tetragonal Ti4BCl6 [No. 113]
functional: r2SCAN+U
electron effective mass along the c axis: 1.4 m₀

monoclinic CsNaCd3O4 [No. 8]
functional: r²SCAN
electron effective mass along a direction 19° from [001]: 0.33 m₀
electron effective mass perpendicular to that direction: 0.25 m₀